First-principles data

compound; space group; case; theory; maximum dynamically screened moment of a d shell in the paramagnetic state [μB]; largest instantaneous d-shell magnetic moment [μB]
sodium indium rhodium oxide Na2InRhO4; #10; substitutional Pb impurity at the Na site (PbNa) (site 1 of 2), sublattice concentration 1/8; PBEsol+DMFT; 0.824; 1.191